First-principles data

formula  space group  method  result
ScZr2In3  Cmmm  r2SCAN  E_hull 4 meV atom⁻¹; E_coh per atom 4.24 eV/atom; total DOS at the Fermi energy 0.52 per eV per atom; unenhanced Sommerfeld coefficient γ 7.38 mJ/(mol K²); mass per unit volume 7.17 g cm⁻³
CuMnPtRh  Pmmm  r2SCAN  E_hull 55 meV atom⁻¹; E_coh per atom 4.89 eV/atom; total DOS at the Fermi energy 0.68 per eV per atom; unenhanced Sommerfeld coefficient γ 6.44 mJ/(mol K²); mass per unit volume 12.66 g cm⁻³; formation energy with SOC -0.326 eV/atom
MoTe2F  R-3m  PBEsol+DMFT  Sommerfeld parameter γ 6.292 mJ/(mol K²)
Gd3Ga5O12  Ia-3d  r2SCAN  phonon contribution to the entropy (T = 50 K) 22 J/(mol K); phonon contribution to the entropy (T = 100 K) 90 J/(mol K); phonon contribution to the entropy (T = 200 K) 246 J/(mol K); phonon contribution to the entropy (T = 298 K) 384 J/(mol K); phonon contribution to the entropy (T = 600 K) 686 J/(mol K); phonon contribution to the entropy (T = 1000 K) 928 J/(mol K)
magnesium germanium nitride (MgGeN2)  Cm  r2SCAN  phonon contribution to the entropy (T = 50 K) 1.6 J/(mol K); phonon contribution to the entropy (T = 100 K) 9.6 J/(mol K); phonon contribution to the entropy (T = 200 K) 33.2 J/(mol K); phonon contribution to the entropy (T = 298 K) 56.8 J/(mol K); phonon contribution to the entropy (T = 600 K) 112.8 J/(mol K); phonon contribution to the entropy (T = 1000 K) 160.4 J/(mol K)
ordered Ta0.5Nb0.5Cr2  F-43m  PBEsol+DMFT  Sommerfeld parameter γ 9.885 mJ/(mol K²)
MoZn6  Fm-3m  PBEsol+DMFT  Sommerfeld parameter γ 15.120 mJ/(mol K²)
Ba3Sn2Ge2  Immm  r2SCAN  E_hull 71 meV atom⁻¹; E_coh per atom 3.60 eV/atom; total DOS at the Fermi energy 0.58 per eV per atom; unenhanced Sommerfeld coefficient γ 9.59 mJ/(mol K²); mass per unit volume 5.45 g cm⁻³; formation energy with SOC -0.684 eV/atom